rev-vdW-DF2 run on gallium aluminum arsenide (GaAl5As6) (C222) finished: cell volume V = 566.2 Å³, number of formula units Z = 2
HSE06 run on La2Ir2Al2Ga intermetallic (C2/m) finished: cell volume V (14 atoms) = 290.4 Å³, volume per atom = 20.74 Å³
r2SCAN run on W3Mo4 (R-3m) finished: cell volume V (hexagonal axes) = 339.7 Å³, number of atoms in the cell = 21, volume per atom = 16.18 Å³
r2SCAN run on Nb3Mn2Ag intermetallic (P4/mmm) finished: cell volume V = 92.83 Å³, number of formula units Z = 1, volume per atom = 15.47 Å³
PBEsol run on B2 TiRu (Pm-3m) finished: cell volume V (2 atoms) = 28.23 Å³
MACE-MPA-0 (machine-learned potential) run on MnFe2PtCo2 intermetallic (P4mm) finished: cell volume V (Z = 1) = 75.82 Å³
rev-vdW-DF2 run on barium aluminum telluride (BaAl2Te4) (I422) finished: cell volume V (14 atoms) = 499.6 Å³
PBE+U run on lead calcium molybdenum oxide (Pb2CaMoO6) (Fm-3m) finished: cell volume V (40 atoms) = 585.4 Å³
r2SCAN run on thio-LISICON Li4GeS4 finished: cell volume V (36 atoms) = 672.1 Å³
r2SCAN+rVV10 run on Hg4SiSe6 (Cc) finished: cell volume V = 1157 Å³, number of atoms in the cell = 44, volume per atom = 26.29 Å³
PBE run on vacancy-ordered double perovskite cesium chlorostannate (Fm-3m) finished: cell volume V (Z = 4) = 1237 Å³
PBE run on CaMgNCl (I-4m2) finished: cell volume V (16 atoms) = 281.0 Å³
PBEsol run on Cd5S4Se (I-4) finished: cell volume V = 506.8 Å³, number of formula units Z = 2, volume per atom = 25.34 Å³
rev-vdW-DF2 run on gallium aluminum antimonide (GaAl3Sb4) (Amm2) finished: cell volume V = 483.9 Å³, number of atoms in the cell = 16
r2SCAN run on cesium silver cadmium sulfide (CsAgCdS2) (P2/c) finished: cell volume V = 287.1 Å³, number of formula units Z = 2
PBEsol run on barium strontium magnesium selenide (Ba2SrMgSe4) (P2/m) finished: cell volume V = 240.7 Å³, number of formula units Z = 1
HSE06 run on LaOS (Cmce) finished: cell volume V = 465.6 Å³, number of atoms in the cell = 24, volume per atom = 19.40 Å³
r2SCAN run on cobalt manganese chromium telluride (CoMnCr2Te6) (P-31m) finished: cell volume V (10 atoms) = 253.0 Å³, volume per atom = 25.30 Å³
optB88-vdW run on HfZrTi2O8 (I-4) finished: cell volume V = 261.2 Å³, number of atoms in the cell = 24
PBEsol run on CoSi (cobalt monosilicide) (Pnma) finished: cell volume V = 90.21 Å³, number of atoms in the cell = 8
LDA run on ScAu2In (Fm-3m) finished: cell volume V (Z = 4) = 288.8 Å³, volume per atom = 18.05 Å³
r2SCAN run on Ta3W2Os (Cmmm) finished: cell volume V (Z = 4) = 395.3 Å³
HSE06 run on La3FeO6 (Cmc21) finished: cell volume V = 631.6 Å³, number of formula units Z = 4
r2SCAN run on Li2Th5As2O8 (I4/mmm) finished: cell volume V (34 atoms) = 546.0 Å³
rev-vdW-DF2 run on Sn4Si4C5Ge3 (P3m1) finished: cell volume V (Z = 1) = 276.9 Å³, volume per atom = 17.30 Å³
r2SCAN run on Ir4B3 (Immm) finished: cell volume V = 163.8 Å³, number of formula units Z = 2
PET-OMAD-S (machine-learned potential) run on bismuth gallium telluride (BiGaTe3) (R3m) finished: cell volume V (hexagonal axes) = 431.5 Å³, number of atoms in the cell = 15
PBEsol run on ZrSi2-type hafnium digermanide finished: cell volume V (12 atoms) = 209.5 Å³, volume per atom = 17.46 Å³
PBEsol run on Ag2InGaTe4 (I-42m) finished: cell volume V = 502.4 Å³, number of formula units Z = 2
PBE run on Nb2W3 intermetallic (Fmmm) finished: cell volume V (20 atoms) = 335.7 Å³, volume per atom = 16.79 Å³
PBEsol run on TlI (thallium monoiodide) (Fm-3m) finished: cell volume V (8 atoms) = 326.3 Å³, volume per atom = 40.78 Å³
PET-OMat-S (machine-learned potential) run on GaAl7N8 (P3m1) finished: cell volume V = 172.3 Å³, number of formula units Z = 1, volume per atom = 10.77 Å³